Computed values

With DFT (r2SCAN), we obtain for Ag2ZnSiO4 (Pc) (+1.5% isotropic strain within the (001) plane) (remark: without LO-TO splitting) a maximum zone-center phonon frequency (no LO-TO splitting) of 923 cm^-1.
With DFT (r2SCAN), we obtain for NiPt2Sn4 (R-3m) an atomic volume of 20.3 Å^3/atom.
Calculations on CaHgO2 (R-3m) with a fit to the RPA's screening (on r2SCAN's bands) yield a screening wavenumber of 1.33 Å⁻¹.
With r2SCAN with HSE06 band edges, we obtain for an interstitial H atom in indium vanadate (Cmcm) a zero-phonon transition energy for hole capture by the q = 0 defect of 3.32 eV, a relaxation energy for hole capture in charge state 0 of 0.96 eV, a mean phonon energy of the q → q + 1 hole-capture transition with q = 0 of 80 meV, a lower bound on the Huang–Rhys factor S for hole capture in charge state 0 of 12.0, a classical energy barrier for hole capture by multiphonon emission at charge 0 of 1.45 eV and an emission maximum assuming radiative hole capture by a center of charge 0 of 2.36 eV.
With DFT (r2SCAN), we obtain for BaAgInSn2 (I4mm) an electron occupation of the 5p subshell per barium atom of 6.0, a band center ε_5p − EF of occupied Ba states of -14.06 eV, an electron occupation of the 4d subshell per silver atom of 9.8, a band center ε_4d − EF of occupied Ag states of -5.19 eV, an electron occupation of the 5s subshell per indium atom of 1.3 and a band center ε_5s − EF of occupied In states of -5.46 eV.
With DFT (r2SCAN), we obtain for Fe3Pt12Zn (P4/mmm) a net spin moment of 0.00 μ_B/atom.
Calculations on the (001) surface of Co7Al12 (P-1) (ending in Al over 2 Al) with DFT (r2SCAN) yield a vacuum work function of 4.00 eV.
Calculations on Rb2CoO4 (Pnma) with r2SCAN+U yield a net spin moment of 0.00 μ_B/atom.
With DFT (r2SCAN), we obtain for Fe4CoPd3B4 (Amm2) a density of states N(E) averaged over approximately EF ± 0.4 eV of 0.478 states/eV per atom, a spin polarization near the Fermi level of -45.68 % and a maximum atom-resolved spin moment of 2.973 μ_B.
With r2SCAN+rVV10, we obtain for tetragonal Sr2ZnN2(001)/rhombohedral Ba2NF(10-14) a work of interfacial separation of 1.43 J m-2, a minimum atom–atom distance between film and substrate of 2.46 Å and a potential step due to the interface dipole of -0.419 eV.
With DFT (r2SCAN), we obtain for Y4SiPS2 (P2/m) a partial DOS of Y 4d states at EF per eV and Y atom of 0.33, a partial DOS of Si 3p states at EF per eV and Si atom of 0.12, a partial DOS of P 3p states at EF per eV and P atom of 0.058 and a partial DOS of S 3p states at EF per eV and S atom of 0.048.
Calculations on melt-quenched amorphous (ZrO2)0.72(ZnO)0.28 with r2SCAN+rVV10 (remark: a learned potential made the glass) yield a high-frequency dielectric constant of 4.54 and a static relative permittivity of 21.3.
With MACE-MPA-0 (machine-learned potential), we obtain for ScInTe2 (P63/mmc) an isotropic shear modulus μ (Hill approximation) of 19.13 GPa, a modulus of elasticity (Hill average) of 46.81 GPa, an elastic modulus C11 of 51.60 GPa, an elastic modulus C12 of 15.44 GPa, an elastic modulus C13 of 15.93 GPa and an elastic modulus C33 of 56.29 GPa.
With DFT (r2SCAN), we obtain for Al2GeS (I-42d) (temperature: 600, carriers: holes, doping: 19) an AMSET input longitudinal modulus of 120 GPa.
With DFT (r2SCAN), we obtain for TiRuRhSn (F-43m) an electron occupation of the 5s subshell per tin atom of 1.3, a band center ε_5s − EF of occupied Sn states of -9.26 eV, an electron occupation of the 5p subshell per tin atom of 2.8 and a band center ε_5p − EF of occupied Sn states of -4.60 eV.
With r2SCAN+rVV10, we obtain for Sr-ended SrVO3(001) covered by Pd(111) a work of separation (WoS) of 1.50 J m-2, a work of adhesion (capped at twice the metal surface energy) of 1.50 J m-2, a θc of 102 ° and an interfacial separation of 2.90 Å.